Reported measurements

## AgI (miersite, sphalerite type, F-43m, Z = 4, 298 K, X-ray diffraction)
Lab-measured results
unit cell volume: 274 Å³